Simulation summary

In2AuLa2 (space group #12) by r²SCAN → elastic constant (C11) 89.5 GPa, elastic constant (C12) 45.7 GPa, elastic constant (C13) 35.3 GPa, elastic constant (C22) 103 GPa, elastic constant (C23) 51.4 GPa, elastic constant (C33) 92.4 GPa
Ir2VNb5 (space group #115) by r²SCAN → elastic constant (C11) 449 GPa, elastic constant (C12) 128 GPa, elastic constant (C13) 128 GPa, elastic constant (C33) 448 GPa, elastic constant (C44) 86.8 GPa, elastic constant (C66) 87.7 GPa
Ga2Zn2Ag3 (space group #12) by r²SCAN → elastic constant (C44) 25.9 GPa, elastic constant (C55) 36.3 GPa, elastic constant (C66) 18.0 GPa, elastic constant (C15) 12.3 GPa, elastic constant (C25) 1.8 GPa, elastic constant (C35) -2.4 GPa
NiVGe (space group #62) by r²SCAN → elastic constant (C11) 220 GPa, elastic constant (C12) 123 GPa, elastic constant (C13) 90.3 GPa, elastic constant (C22) 245 GPa, elastic constant (C23) 106 GPa, elastic constant (C33) 310 GPa